Computed values

Within r²SCAN+U, AcScPuO₆ (space group P3̄1c) is found to have a Sc 3d electron count per atom (filled states) of 1.2, an occupied Sc 3d band centre relative to the VBM of -2.92 eV, an Ac 6d electron count per atom (filled states) of 0.9, an occupied Ac 6d band centre relative to the VBM of -3.09 eV, an Ac 5f electron count per atom (filled states) of 0.4 and an occupied Ac 5f band centre relative to the VBM of -2.37 eV. PuSbTe (space group P4/nmm) was studied in r²SCAN+rVV10, where its Pu 6d electron count per atom (filled states) equals 2.4, its Pu 5f electron count per atom (filled states) equals 5.4, its centroid of the occupied Pu 5f PDOS (E_F = 0) equals -1.11 eV, its Sb 5s electron count per atom (filled states) equals 1.6, its centroid of the occupied Sb 5s PDOS (E_F = 0) equals -9.13 eV and its Sb 5p electron count per atom (filled states) equals 3.2. Within r²SCAN+rVV10, KCe2CuSe4 (space group Cmcm) is found to have a K 3p electron count per atom (filled states) of 6.0, an occupied K 3p band centre relative to the VBM of -14.36 eV, a Ce 5d electron count per atom (filled states) of 1.8, a Ce 4f electron count per atom (filled states) of 1.2, an occupied Ce 4f band centre relative to the VBM of -0.23 eV and a Cu 3d electron count per atom (filled states) of 9.7. spessartine (Mn₃Al₂Si₃O₁₂) was studied in r²SCAN+U, where its O 2p electron count per atom (filled states) equals 5.2 and its occupied O 2p band centre relative to the VBM equals -3.77 eV. Within r²SCAN, Ca₆IrAu₂ (space group P2₁/c) is found to have an Ir 5d electron count per atom (filled states) of 9.0, a centroid of the occupied Ir 5d PDOS (E_F = 0) of -2.00 eV, an Au 5d electron count per atom (filled states) of 9.9 and a centroid of the occupied Au 5d PDOS (E_F = 0) of -4.66 eV. Sr₆As₂NS (space group P2₁/c) was studied in r²SCAN+rVV10, where its As 4s electron count per atom (filled states) equals 1.8, its centroid of the occupied As 4s PDOS (E_F = 0) equals -10.58 eV, its As 4p electron count per atom (filled states) equals 4.9, its centroid of the occupied As 4p PDOS (E_F = 0) equals -2.50 eV, its N 2p electron count per atom (filled states) equals 4.9 and its centroid of the occupied N 2p PDOS (E_F = 0) equals -2.24 eV. Within r²SCAN+U, BaSrCoWO₆ (space group R3m) is found to have a Ba 5p electron count per atom (filled states) of 5.9, an occupied Ba 5p band centre relative to the VBM of -10.84 eV, a Co 3d electron count per atom (filled states) of 7.2, an occupied Co 3d band centre relative to the VBM of -2.54 eV, a W 5d electron count per atom (filled states) of 3.0 and an occupied W 5d band centre relative to the VBM of -4.79 eV. Within r²SCAN+U, RbCeSn₂Br₈ (space group P1̄) is found to have a Rb 4p electron count per atom (filled states) of 6.0, an occupied Rb 4p band centre relative to the VBM of -10.04 eV, a Ce 5d electron count per atom (filled states) of 1.6, a Ce 4f electron count per atom (filled states) of 1.2, an occupied Ce 4f band centre relative to the VBM of -0.11 eV and a Sn 5s electron count per atom (filled states) of 1.9. MoFeRuZn (space group F4̄3m) was studied in r²SCAN, where its Mo 4d electron count per atom (filled states) equals 5.4, its centroid of the occupied Mo 4d PDOS (E_F = 0) equals -3.05 eV, its Fe 3d electron count per atom (filled states) equals 6.7, its centroid of the occupied Fe 3d PDOS (E_F = 0) equals -2.72 eV, its Ru 4d electron count per atom (filled states) equals 7.5 and its centroid of the occupied Ru 4d PDOS (E_F = 0) equals -2.91 eV. CaAgIn₆ (space group Cmmm) was studied in r²SCAN, where its Ag 4d electron count per atom (filled states) equals 9.8, its centroid of the occupied Ag 4d PDOS (E_F = 0) equals -4.98 eV, its In 5s electron count per atom (filled states) equals 1.3, its centroid of the occupied In 5s PDOS (E_F = 0) equals -4.96 eV, its In 5p electron count per atom (filled states) equals 2.0 and its centroid of the occupied In 5p PDOS (E_F = 0) equals -3.12 eV. Fe₃Ir (space group Fm3̄m) was studied in r²SCAN, where its Fe 3d electron count per atom (filled states) equals 6.7, its centroid of the occupied Fe 3d PDOS (E_F = 0) equals -2.79 eV, its Ir 5d electron count per atom (filled states) equals 8.1 and its centroid of the occupied Ir 5d PDOS (E_F = 0) equals -3.33 eV. C18H21O6P (space group P1) was studied in r²SCAN+rVV10, where its O 2p electron count per atom (filled states) equals 4.5 and its occupied O 2p band centre relative to the VBM equals -4.28 eV. Within r²SCAN+rVV10, Nd7AsBr12 (space group R-3) is found to have a Nd 5d electron count per atom (filled states) of 2.0, a centroid of the occupied Nd 5d PDOS (E_F = 0) of -3.30 eV, an As 4s electron count per atom (filled states) of 1.4, a centroid of the occupied As 4s PDOS (E_F = 0) of -11.20 eV, an As 4p electron count per atom (filled states) of 3.5 and a centroid of the occupied As 4p PDOS (E_F = 0) of -3.26 eV. Within r²SCAN, YPdAgIn (space group F4̄3m) is found to have an Y 4d electron count per atom (filled states) of 2.1, a centroid of the occupied Y 4d PDOS (E_F = 0) of -2.51 eV, a Pd 4d electron count per atom (filled states) of 9.3, a centroid of the occupied Pd 4d PDOS (E_F = 0) of -2.97 eV, an Ag 4d electron count per atom (filled states) of 9.7 and a centroid of the occupied Ag 4d PDOS (E_F = 0) of -5.38 eV. Within r²SCAN, Mg₃Zn₂Ga₄ (space group C2/m) is found to have a Zn 3d electron count per atom (filled states) of 10, a centroid of the occupied Zn 3d PDOS (E_F = 0) of -7.95 eV, a Ga 4s electron count per atom (filled states) of 1.3, a centroid of the occupied Ga 4s PDOS (E_F = 0) of -6.79 eV, a Ga 4p electron count per atom (filled states) of 3.0 and a centroid of the occupied Ga 4p PDOS (E_F = 0) of -3.40 eV. NaVS2 (space group R3m) was studied in r²SCAN, where its V 3d electron count per atom (filled states) equals 3.6, its occupied V 3d band centre relative to the VBM equals -2.00 eV, its S 3p electron count per atom (filled states) equals 4.9 and its occupied S 3p band centre relative to the VBM equals -3.24 eV.